First-principles data

Zr₅O₂N₄ (space group C2/m) was studied in DFT (r2SCAN), where its magnetic moment per formula unit equals 0.00 μB.
Within DFT (r2SCAN), KNaSeF₆ (space group P2₁/m) is found to have a total spin moment per formula unit of 0.00 μB.
TlAs (space group F-43m) was studied in DFT (r2SCAN), where its magnetic moment per formula unit equals 0.00 μB.
Within DFT (r2SCAN), VO₂ (space group C2/m) is found to have a magnetic moment per formula unit of 0.00 μB.
Within DFT-PBE, ZnFeC₂O₆ (space group R-3) (remark: other calculations of this phase find no net moment) is found to have a total spin moment of 4.0 μB per formula unit.
Within r2SCAN+D4, Bi₈Te₃ (space group R-3m) is found to have a total magnetic moment of 0.00 μB/formula unit.
TiVF₈ (space group P4/mmm) was studied in r2SCANh, where its net magnetic moment equals 0.00 μB/formula unit.
Within hybrid DFT (HSE06), TaFe₂ (space group Fd-3m) is found to have a total magnetic moment per formula unit of 4.97 μB.
EuIrGe₃ (space group I4mm) was studied in r2SCAN+D4 (remark: in its own antiferromagnetic order), where its net moment equals 0.00 μB/formula unit.
V₂MoCr (space group P4/mmm) was studied in DFT (r2SCAN), where its net magnetic moment equals 0.00 μB/formula unit.
Within r2SCAN+U+rVV10, MgV₃I₈ (space group C2/m) is found to have a magnetic moment of 0.00 μB per formula unit.
Ca₂ThS₃ (space group C2/m) was studied in DFT (r2SCAN), where its total spin moment equals 0.00 μB/formula unit.